formula & symmetry & functional & vibrational entropy (50 K) [J/(mol K)] & vibrational entropy (100 K) [J/(mol K)] & vibrational entropy (200 K) [J/(mol K)] & vibrational entropy (298 K) [J/(mol K)] & vibrational entropy (600 K) [J/(mol K)] & vibrational entropy (1000 K) [J/(mol K)] \\
\hline
Ag$_{3}$LaSe$_{3}$ & R$\bar{3}$, no. 148 & r²SCAN+rVV10 & 63.0 & 144.9 & 252.7 & 319.9 & 440.3 & 529.2 \\